DFT results

CsNaO (P213) | DFT (PBEsol) | magnetization M: 0.00 μ_B/atom